## magnesium hydride (MgH2) in P-3m1
r2SCAN+rVV10 results
hole self-trapping energy: 0.55 eV
depth of the self-trapped hole's level: 3.72 eV

## LaTa3O9 in Pnma
r2SCAN results
hole self-trapping energy: 0.52 eV
depth of the self-trapped hole's level: 1.51 eV